With r2SCAN + spin-orbit coupling, we obtain for free carriers (electrons) in BiCuBa in P6₃/mmc (remark: The undoped crystal's own electrons and holes change the coefficient by 10 μV/K or more up to 10²⁰ per cm³ at 300 K, up to 10²¹ at 600 K and up to 10²¹ at 900 K, and the second set's often at heavier doping and lower temperature too. Those values hang on the overlap, and on giving electrons and holes the same relaxation time. r2SCAN can close a real gap) a Seebeck coefficient at 600 K (doping 1e+18 per cm³) of -22 μV/K, a Seebeck coefficient at 600 K (doping 1e+19 per cm³) of -25 μV/K, a Seebeck coefficient at 600 K (doping 1e+20 per cm³) of -51 μV/K and a Seebeck coefficient at 600 K (doping 1e+21 per cm³) of -90 μV/K.